{"formula": "TiRuRhAl", "sg": "F-43m", "xc": "DFT-LDA", "lowest optical phonon at the zone centre (negative if imaginary) [cm⁻¹]": 241.1}
{"formula": "La4NiPt3Si4", "sg": "C2", "case": "at 1 GPa", "xc": "r²SCAN", "lowest optical phonon at the zone centre (negative if imaginary) [cm⁻¹]": 66.17}
{"formula": "In₂BaS₂Se₂", "sg": "Cccm", "xc": "r²SCAN", "lowest optical phonon at the zone centre (negative if imaginary) [cm⁻¹]": 42.81, "mean lattice thermal conductivity at 300 K [W/(m K)]": 2.268, "mean lattice thermal conductivity at 300 K with a single isotope of each element [W/(m K)]": 2.286}
{"formula": "wurtzite InSb", "case": "-0.75% uniaxial strain along [0001]", "xc": "DFT-LDA", "lowest optical phonon at the zone centre (negative if imaginary) [cm⁻¹]": 28.65}
{"formula": "NbRu2Al", "sg": "Fm-3m", "case": "+1% biaxial strain in the (001) plane", "xc": "r²SCAN", "lowest optical phonon at the zone centre (negative if imaginary) [cm⁻¹]": 197.2}
{"formula": "ordered GaP₀.₂₅As₀.₅Sb₀.₂₅", "sg": "I-4", "xc": "GGA-PBEsol", "lowest optical phonon at the zone centre (negative if imaginary) [cm⁻¹]": 70.06}
{"formula": "Mg₂SiO₄", "sg": "P-3m1", "case": "+1% biaxial strain in the (0001) plane", "experimental value": "unstrained Mg2SiO4 (Pnma): thermal conductivity = 0.034 W/(cm K) (ceramic, 298 K, sintered, bulk density 2.8 g/cm3); unstrained Mg2SiO4 (forsterite, Pnma): thermal conductivity = 5.03 W/(m K) (293 K), thermal conductivity = 3.46 W/(m K) (ceramic)", "xc": "r²SCAN", "lowest optical phonon at the zone centre (negative if imaginary) [cm⁻¹]": 158.8, "mean lattice thermal conductivity at 300 K [W/(m K)]": 7.485, "lattice thermal conductivity across the c axis at 300 K [W/(m K)]": 4.901, "lattice thermal conductivity along the c axis at 300 K [W/(m K)]": 12.65, "mean lattice thermal conductivity at 300 K with a single isotope of each element [W/(m K)]": 7.616}
{"formula": "Hf3W2", "sg": "R-3m", "xc": "PET-OMAD-S (machine-learned potential)", "lowest optical phonon at the zone centre (negative if imaginary) [cm⁻¹]": 83.53}
{"formula": "CuGeF6", "sg": "P-1", "case": "-1.5% biaxial strain in the (001) plane", "xc": "GGA-PBEsol", "lowest optical phonon at the zone centre (negative if imaginary) [cm⁻¹]": 109.2}
{"formula": "PdS₂Cl₆", "sg": "P-1", "case": "at 2 GPa", "xc": "r2SCAN+D3(BJ)", "remark": "doubtful: it relaxed to a cell whose proportions differ from the given one's by over 8%", "lowest optical phonon at the zone centre (negative if imaginary) [cm⁻¹]": 62.08}
{"formula": "AlGa₃N₃P", "sg": "P3m1", "xc": "GGA-PBEsol", "lowest optical phonon at the zone centre (negative if imaginary) [cm⁻¹]": 81.07}
{"formula": "AuAgBa₂O₄", "sg": "C2/m", "case": "+2.25% shear strain between [100] and [001]", "xc": "HSE", "lowest optical phonon at the zone centre (negative if imaginary) [cm⁻¹]": 45.40}
{"formula": "IrCoZn6", "sg": "Pmm2", "xc": "GGA-PBEsol", "lowest optical phonon at the zone centre (negative if imaginary) [cm⁻¹]": 75.33}
{"formula": "Pd₂VAl", "sg": "P4/mmm", "xc": "HSE", "lowest optical phonon at the zone centre (negative if imaginary) [cm⁻¹]": 103.7}
{"formula": "Heusler MgNi₂Sb", "xc": "BEEF-vdW", "lowest optical phonon at the zone centre (negative if imaginary) [cm⁻¹]": 104.8}
{"formula": "ZnPt₄Co", "sg": "P4/mmm", "xc": "GGA-PBEsol", "lowest optical phonon at the zone centre (negative if imaginary) [cm⁻¹]": 60.46}
{"formula": "GaYH₆", "sg": "R-3m", "xc": "GGA-PBEsol", "lowest optical phonon at the zone centre (negative if imaginary) [cm⁻¹]": 129.4}
{"formula": "Rb2PoCl6", "sg": "Fm-3m", "xc": "PBEsol+SOC", "lowest optical phonon at the zone centre (negative if imaginary) [cm⁻¹]": -31.37}
{"formula": "ordered Si₀.₈₇₅Ge₀.₁₂₅", "sg": "I-42m", "xc": "r²SCAN", "lowest optical phonon at the zone centre (negative if imaginary) [cm⁻¹]": 138.9, "mean lattice thermal conductivity at 300 K [W/(m K)]": 61.62, "lattice thermal conductivity across the c axis at 300 K [W/(m K)]": 63.22, "lattice thermal conductivity along the c axis at 300 K [W/(m K)]": 58.43, "mean lattice thermal conductivity at 300 K with a single isotope of each element [W/(m K)]": 68.10}
{"formula": "In5GaAs2Sb4", "sg": "C2", "case": "+4.5% biaxial strain in the (001) plane", "xc": "GGA-PBEsol", "lowest optical phonon at the zone centre (negative if imaginary) [cm⁻¹]": 41.54}
{"formula": "Ti₂BN", "sg": "Cmcm", "case": "+0.75% shear strain between [100] and [010]", "xc": "PET-OMat-S (machine-learned potential)", "lowest optical phonon at the zone centre (negative if imaginary) [cm⁻¹]": 179.8}
{"formula": "CuRh₂Nb", "sg": "P4/mmm", "xc": "DFT-LDA", "lowest optical phonon at the zone centre (negative if imaginary) [cm⁻¹]": 140.6}
{"formula": "Al₉Nb₂Ti", "sg": "Fmmm", "case": "at 2.5 GPa", "xc": "GGA-PBEsol", "lowest optical phonon at the zone centre (negative if imaginary) [cm⁻¹]": 129.4}
{"formula": "Fe₃Ru₃TiHf₂Ge₃", "sg": "Imm2", "xc": "GGA-PBEsol", "lowest optical phonon at the zone centre (negative if imaginary) [cm⁻¹]": 113.2}
{"formula": "Cd₂Pd", "sg": "P-3m1", "xc": "HSE", "lowest optical phonon at the zone centre (negative if imaginary) [cm⁻¹]": 65.18}
{"formula": "SrBa₂As₂", "sg": "P-3m1", "case": "+0.75% biaxial strain in the (0001) plane", "xc": "HSE", "lowest optical phonon at the zone centre (negative if imaginary) [cm⁻¹]": 71.24}
{"formula": "MoCo₂Si₃", "sg": "P-4m2", "xc": "GGA-PBEsol", "lowest optical phonon at the zone centre (negative if imaginary) [cm⁻¹]": 208.6}
{"formula": "monoclinic ZrO₂", "case": "-2.4% uniaxial strain along [010]", "experimental value": "unstrained ZrO2 (monoclinic, P21/c): thermal conductivity = 7.1 W/(m K) (ceramic, 298 K)", "xc": "r²SCAN", "lowest optical phonon at the zone centre (negative if imaginary) [cm⁻¹]": 87.31, "mean lattice thermal conductivity at 300 K [W/(m K)]": 10.64, "mean lattice thermal conductivity at 300 K with a single isotope of each element [W/(m K)]": 10.75}
{"formula": "In₄N₂PSb", "sg": "P3m1", "case": "-3% biaxial strain in the (0001) plane, other dimensions held", "xc": "CHGNet 0.3.0 (machine-learned potential)", "remark": "doubtful: it relaxed to a cell whose proportions differ from the given one's by over 8%", "lowest optical phonon at the zone centre (negative if imaginary) [cm⁻¹]": 15.52}
{"formula": "L12 Al₃Ti", "sg": "Pm-3m", "case": "-0.5% uniaxial strain along [110]", "xc": "PET-OMAD-S (machine-learned potential)", "lowest optical phonon at the zone centre (negative if imaginary) [cm⁻¹]": 250.4}
{"formula": "RuBr₃", "sg": "C2/m", "xc": "rVV10", "lowest optical phonon at the zone centre (negative if imaginary) [cm⁻¹]": 43.12}
{"formula": "Zn₂AuLa₃", "sg": "P4/mmm", "xc": "GGA-PBEsol", "lowest optical phonon at the zone centre (negative if imaginary) [cm⁻¹]": 55.08}